{"formula": "lead silicide (Pb3Si5)", "sg": "Amm2, No. 38", "xc": "PET-OMAD-S (machine-learned potential)", "volume of the conventional unit cell [Å³]": 424.6, "number of atoms in the cell": 16}